1. Hf6Zr2C (hafnium zirconium carbide) [Fm-3m]: DFT-r2SCAN density 11.33 g/cm³, cohesive energy 6.51 eV/atom, states at Fermi level 0.99 per eV per atom
2. Na3SmBr6 (sodium samarium bromide) [R-3]: r²SCAN+rVV10 density 3.75 g/cm³, energy above competing phases 36 meV/atom